Computed values

Ta2AlC MAX phase [P63/mmc] by r²SCAN → rms displacement at 298 K (Ta, c) 0.050 Å, rms displacement at 298 K (Ta, perpendicular to c) 0.049 Å, rms displacement at 298 K (Al, c) 0.058 Å, rms displacement at 298 K (Al, perpendicular to c) 0.085 Å, rms displacement at 298 K (C, c) 0.062 Å, rms displacement at 298 K (C, perpendicular to c) 0.057 Å
LiBaZr2F11 [I4/m] by r²SCAN → rms displacement at 298 K (Li, c) 0.131 Å, rms displacement at 298 K (Li, perpendicular to c) 0.128 Å, rms displacement at 298 K (Ba, c) 0.091 Å, rms displacement at 298 K (Ba, perpendicular to c) 0.106 Å, rms displacement at 298 K (Zr, c) 0.079 Å, rms displacement at 298 K (Zr, perpendicular to c) 0.072 Å
K2CuC2O6 [No. 43] by r²SCAN → rms displacement at 298 K (C, a) 0.104 Å, rms displacement at 298 K (C, b) 0.092 Å, rms displacement at 298 K (C, c) 0.158 Å, rms displacement at 298 K (O, a) 0.141 Å, rms displacement at 298 K (O, b) 0.116 Å, rms displacement at 298 K (O, c) 0.179 Å
CoBiSeO6 [No. 163] by r²SCAN+U → rms displacement at 298 K (O, c) 0.084 Å, rms displacement at 298 K (O, perpendicular to c) 0.076 Å
CoLi2Cl4 [No. 10] by r²SCAN+U → rms displacement at 298 K (Li, a) 0.175 Å, rms displacement at 298 K (Li, b) 0.160 Å, rms displacement at 298 K (Li, c) 0.175 Å, rms displacement at 298 K (Co, a) 0.122 Å, rms displacement at 298 K (Co, b) 0.100 Å, rms displacement at 298 K (Co, c) 0.114 Å
GaBa2GeN [No. 11] by r²SCAN+rVV10 → rms displacement at 298 K (Ba, a) 0.101 Å, rms displacement at 298 K (Ba, b) 0.104 Å, rms displacement at 298 K (Ba, c) 0.102 Å, rms displacement at 298 K (Ga, a) 0.090 Å, rms displacement at 298 K (Ga, b) 0.093 Å, rms displacement at 298 K (Ga, c) 0.110 Å
Lu2Mo3O12 [C2/c] by r²SCAN → rms displacement at 298 K (O, a) 0.097 Å, rms displacement at 298 K (O, b) 0.098 Å, rms displacement at 298 K (O, c) 0.098 Å
Ba3SiS5 [No. 62] by r²SCAN+rVV10 → rms displacement at 298 K (S, a) 0.109 Å, rms displacement at 298 K (S, b) 0.108 Å, rms displacement at 298 K (S, c) 0.112 Å
CrMoSe2S2 [P-6m2] by r²SCAN+rVV10 → rms displacement at 298 K (Cr, c) 0.091 Å, rms displacement at 298 K (Cr, perpendicular to c) 0.076 Å, rms displacement at 298 K (Mo, c) 0.079 Å, rms displacement at 298 K (Mo, perpendicular to c) 0.060 Å, rms displacement at 298 K (Se, c) 0.091 Å, rms displacement at 298 K (Se, perpendicular to c) 0.084 Å
Zn2Ba2AsPO [No. 8] by r²SCAN → rms displacement at 298 K (Ba, a) 0.096 Å, rms displacement at 298 K (Ba, b) 0.102 Å, rms displacement at 298 K (Ba, c) 0.101 Å, rms displacement at 298 K (Zn, a) 0.096 Å, rms displacement at 298 K (Zn, b) 0.093 Å, rms displacement at 298 K (Zn, c) 0.110 Å